Calculated properties

C18H12N2O4Zn [P-1] by r2SCAN+rVV10 → electron mass within layers 16 m_e, electron density of states mass 8.7 m_e, effective density of conduction states at 300 K 6.4e+20 per cm³, distance to the next conduction band 0.02 eV, hole mass 12 m_e, hole mass within layers 8.9 m_e